{"formula": "monoclinic Ba2MoO6Y", "sg": "No. 14", "xc": "r2SCAN+U", "field gradient Vzz (Ba) [×10²¹ V/m²]": 2.34, "field gradient's asymmetry (Ba)": 0.22, "quadrupole coupling size (Ba) [MHz]": 13.4, "highest NQR line (Ba) [MHz]": 6.74, "field gradient Vzz (Y) [×10²¹ V/m²]": 5.58, "field gradient's asymmetry (Y)": 0.45}
{"formula": "orthorhombic Br8OPa2", "sg": "No. 71", "xc": "r2SCAN+rVV10", "field gradient Vzz (Pa) [×10²¹ V/m²]": 46.4, "field gradient's asymmetry (Pa)": 0.44, "field gradient Vzz (O) [×10²¹ V/m²]": -1.61, "field gradient's asymmetry (O)": 0.28, "quadrupole coupling size (O) [MHz]": 0.995, "highest NQR line (O) [MHz]": 0.294}